Calculated properties

compound	space group	theory	result
rock-salt potassium hydride	-	PBE	unit cell volume 185.4 Å³; number of atoms in the cell 8
Cs2CoO2	I4/mmm	PET-OMat-S (machine-learned potential)	unit cell volume (10 atoms) 278.7 Å³
MnZrSe3	Fddd	r2SCAN	unit cell volume (Z = 16) 1924 Å³
BeZn2SeTeS	Cm	OFR2	unit cell volume (24 atoms) 508.3 Å³
Mg3Zn5S4Se4	Pm	PBEsol	unit cell volume 352.7 Å³; number of formula units Z 1; volume per atom 22.04 Å³
NiAu3	I4/mmm	TM	unit cell volume 123.6 Å³; number of formula units Z 2
CsLaO2	P-3m1	r2SCAN	unit cell volume (Z = 2) 180.5 Å³; volume per atom 22.56 Å³
1T-platinum disulfide	-	HSE06+D3	unit cell volume (3 atoms) 55.40 Å³
Co3InAl2	P4/mmm	rSCAN	unit cell volume (Z = 1) 74.35 Å³; volume per atom 12.39 Å³
Co4Hf3Ga	Im-3m	HSE06	unit cell volume 246.1 Å³; number of atoms in the cell 16; volume per atom 15.38 Å³
BaAuNiGa	R3m	PBEsol	unit cell volume (hexagonal axes, 12 atoms) 275.8 Å³
MgY2Al	Immm	PET-OMat-S (machine-learned potential)	unit cell volume 199.4 Å³; number of atoms in the cell 8; volume per atom 24.92 Å³
o-LuFeO3	-	PBEsol	unit cell volume (Z = 4) 214.2 Å³
Sr2TiSiO6	P212121	r2SCAN+rVV10	unit cell volume (Z = 4) 535.2 Å³
Bi2Sb2SeTe5	P1	SevenNet-l3i5+D3(BJ) (machine-learned potential)	unit cell volume 316.3 Å³; number of formula units Z 1
CaSc7O4	R3m	r2SCAN	unit cell volume (hexagonal axes, 36 atoms) 576.4 Å³